DFT results

r²SCAN gives Zr6AuGa in Pm-3 a states at the Fermi level per eV per atom of its element (Zr 4d) of 1.07, a states at the Fermi level per eV per atom of its element (Au 5d) of 0.084, a states at the Fermi level per eV per atom of its element (Ga 4s) of 0.032 and a states at the Fermi level per eV per atom of its element (Ga 4p) of 0.14.

r²SCAN gives Sc2MnPd5 in Pbam a states at the Fermi level per eV per atom of its element (Sc 3d) of 0.35, a states at the Fermi level per eV per atom of its element (Mn 3d) of 0.64 and a states at the Fermi level per eV per atom of its element (Pd 4d) of 0.12.

r²SCAN predicts that Ba2AcPaN4 in P2/m has a states at the Fermi level per eV per atom of its element (Ba 5d) of 0.041, a states at the Fermi level per eV per atom of its element (Ac 6d) of 0.024, a states at the Fermi level per eV per atom of its element (Ac 5f) of 0.006, a states at the Fermi level per eV per atom of its element (Pa 6d) of 0.008, a states at the Fermi level per eV per atom of its element (Pa 5f) of 0.011 and a states at the Fermi level per eV per atom of its element (N 2p) of 0.068.

r²SCAN gives CaPt3Ge2 in C2/m a states at the Fermi level per eV per atom of its element (Ca 3d) of 0.21, a states at the Fermi level per eV per atom of its element (Pt 5d) of 0.29, a states at the Fermi level per eV per atom of its element (Ge 4s) of 0.037 and a states at the Fermi level per eV per atom of its element (Ge 4p) of 0.33.

r²SCAN gives HfTaCAs in P-3m1 a states at the Fermi level per eV per atom of its element (Hf 5d) of 0.26, a states at the Fermi level per eV per atom of its element (Ta 5d) of 0.18, a states at the Fermi level per eV per atom of its element (C 2p) of 0.034, a states at the Fermi level per eV per atom of its element (As 4s) of 0.005 and a states at the Fermi level per eV per atom of its element (As 4p) of 0.086.

r²SCAN predicts that Eu2Ir3Ga9 in Cmcm has a states at the Fermi level per eV per atom of its element (Eu 5d) of 0.49, a states at the Fermi level per eV per atom of its element (Eu 4f) of 1.05, a states at the Fermi level per eV per atom of its element (Ir 5d) of 0.38, a states at the Fermi level per eV per atom of its element (Ga 4s) of 0.028 and a states at the Fermi level per eV per atom of its element (Ga 4p) of 0.23.

r²SCAN gives Mg2Pt2Sn in Immm a states at the Fermi level per eV per atom of its element (Pt 5d) of 0.24, a states at the Fermi level per eV per atom of its element (Sn 5s) of 0.058 and a states at the Fermi level per eV per atom of its element (Sn 5p) of 0.66.

r2SCAN+rVV10 gives Zr3Bi2Sb in Cmcm a states at the Fermi level per eV per atom of its element (Zr 4d) of 0.92, a states at the Fermi level per eV per atom of its element (Bi 6s) of 0.011, a states at the Fermi level per eV per atom of its element (Bi 6p) of 0.18, a states at the Fermi level per eV per atom of its element (Sb 5s) of 0.005 and a states at the Fermi level per eV per atom of its element (Sb 5p) of 0.092.

r²SCAN gives Sr3Pd2Au2Si4 in Immm a states at the Fermi level per eV per atom of its element (Sr 4d) of 0.52, a states at the Fermi level per eV per atom of its element (Pd 4d) of 0.31, a states at the Fermi level per eV per atom of its element (Au 5d) of 0.090 and a states at the Fermi level per eV per atom of its element (Si 3p) of 0.55.

r²SCAN predicts that AgAuIn2 in Amm2 has a states at the Fermi level per eV per atom of its element (Ag 4d) of 0.044, a states at the Fermi level per eV per atom of its element (Au 5d) of 0.068, a states at the Fermi level per eV per atom of its element (In 5s) of 0.11 and a states at the Fermi level per eV per atom of its element (In 5p) of 0.34.

r2SCAN+rVV10 gives NiFeTe2 in P-4m2 a states at the Fermi level per eV per atom of its element (Ni 3d) of 1.17, a states at the Fermi level per eV per atom of its element (Fe 3d) of 0.94, a states at the Fermi level per eV per atom of its element (Te 5s) of 0.006 and a states at the Fermi level per eV per atom of its element (Te 5p) of 0.50.

r²SCAN predicts that Hf2Ni2Rh4B in I4/mmm has a states at the Fermi level per eV per atom of its element (Hf 5d) of 0.079, a states at the Fermi level per eV per atom of its element (Ni 3d) of 0.96, a states at the Fermi level per eV per atom of its element (Rh 4d) of 0.61 and a states at the Fermi level per eV per atom of its element (B 2p) of 0.074.

r²SCAN predicts that SrPt2Zn in R-3m has a states at the Fermi level per eV per atom of its element (Sr 4d) of 0.33, a states at the Fermi level per eV per atom of its element (Pt 5d) of 0.22 and a states at the Fermi level per eV per atom of its element (Zn 3d) of 0.010.

r²SCAN predicts that La3CoGa3Sn2 in P-62m has a states at the Fermi level per eV per atom of its element (La 5d) of 0.53, a states at the Fermi level per eV per atom of its element (La 4f) of 0.044, a states at the Fermi level per eV per atom of its element (Co 3d) of 0.57, a states at the Fermi level per eV per atom of its element (Ga 4s) of 0.038, a states at the Fermi level per eV per atom of its element (Ga 4p) of 0.19 and a states at the Fermi level per eV per atom of its element (Sn 5s) of 0.011.

r²SCAN predicts that Mg6RuGa2 in P-62m has a states at the Fermi level per eV per atom of its element (Ru 4d) of 0.36, a states at the Fermi level per eV per atom of its element (Ga 4s) of 0.064 and a states at the Fermi level per eV per atom of its element (Ga 4p) of 0.52.

r²SCAN predicts that Ba2CuGa2 in C2/m has a states at the Fermi level per eV per atom of its element (Ba 5d) of 0.58, a states at the Fermi level per eV per atom of its element (Cu 3d) of 0.12, a states at the Fermi level per eV per atom of its element (Ga 4s) of 0.040 and a states at the Fermi level per eV per atom of its element (Ga 4p) of 0.68.

r²SCAN gives ScMg5Pt6 in Cmmm a states at the Fermi level per eV per atom of its element (Sc 3d) of 0.41 and a states at the Fermi level per eV per atom of its element (Pt 5d) of 0.10.

r2SCAN+rVV10 gives BaGeP in Pmma a states at the Fermi level per eV per atom of its element (Ba 5d) of 0.23, a states at the Fermi level per eV per atom of its element (Ge 4s) of 0.031, a states at the Fermi level per eV per atom of its element (Ge 4p) of 0.35 and a states at the Fermi level per eV per atom of its element (P 3p) of 0.38.

r²SCAN gives GdCu5 in P6/mmm a states at the Fermi level per eV per atom of its element (Gd 5d) of 1.21, a states at the Fermi level per eV per atom of its element (Gd 4f) of 0.037 and a states at the Fermi level per eV per atom of its element (Cu 3d) of 0.16.

r2SCAN+rVV10 gives MgHg4Se5 in I-4m2 a states at the Fermi level per eV per atom of its element (Hg 5d) of 0.001 and a states at the Fermi level per eV per atom of its element (Se 4p) of 0.004.

r²SCAN predicts that Ti3Rh4In in R-3m has a states at the Fermi level per eV per atom of its element (Ti 3d) of 0.76, a states at the Fermi level per eV per atom of its element (Rh 4d) of 0.48, a states at the Fermi level per eV per atom of its element (In 5s) of 0.015 and a states at the Fermi level per eV per atom of its element (In 5p) of 0.29.

r²SCAN predicts that IrGa5 in I4/mcm has a states at the Fermi level per eV per atom of its element (Ir 5d) of 0.21, a states at the Fermi level per eV per atom of its element (Ga 4s) of 0.071 and a states at the Fermi level per eV per atom of its element (Ga 4p) of 0.26.

r²SCAN gives Nb2Pt9Ga in P4/mmm a states at the Fermi level per eV per atom of its element (Nb 4d) of 1.92, a states at the Fermi level per eV per atom of its element (Pt 5d) of 0.32, a states at the Fermi level per eV per atom of its element (Ga 4s) of 0.025 and a states at the Fermi level per eV per atom of its element (Ga 4p) of 0.43.

r²SCAN gives Ni2Si3 in P6_3/mmc a states at the Fermi level per eV per atom of its element (Ni 3d) of 0.26 and a states at the Fermi level per eV per atom of its element (Si 3p) of 0.21.